Simulation summary

Task: estimate the r2SCAN meta-GGA result for BeIr2Zn [P4/mmm, no. 123].
Answer: magnetic moment 0.00 μB per formula unit

Q: What does r2SCAN meta-GGA give for Nb2MoB2 [P4/mbm]?
A: The total spin moment is 0.00 μB/formula unit.

Task: estimate the r2SCAN meta-GGA result for CrMn3Zr4 [P4/mmm, no. 123] (remark: another spin order may be lower).
Answer: net moment per formula unit 8.93 μB

Task: estimate the HSE06+D3 result for ClFHg2I2 [Cm, no. 8].
Answer: net moment per formula unit 0.00 μB

Task: estimate the DFT (PBE) result for Sb2Si4TiV2 [Cmcm, no. 63].
Answer: net moment per formula unit 0.00 μB

Q: What does DFT (PBEsol) give for L12 Fe3Pt [Pm-3m]?
A: The total spin moment is 8.02 μB/formula unit.

Task: estimate the r2SCAN meta-GGA result for P2Se8Sr3 [P1, no. 1].
Answer: total spin moment per formula unit 0.00 μB

Q: What does r2SCAN meta-GGA give for Cr5Ga [Cmmm]?
A: The net magnetic moment is 2.98 μB/formula unit.